Simulation summary

Q: What does rev-vdW-DF2 give for C5H12S4 [I-4, No. 82]?
A: The calculated min. direct gap is 4.216 eV.

Task: estimate the rVV10 result for I2Br [C2] (+1% uniaxial strain along [010]).
Answer: energy difference ΔE with respect to the unstrained lattice 0.026 meV per atom and stress along the uniaxial loading direction (positive for tension) 0.022 GPa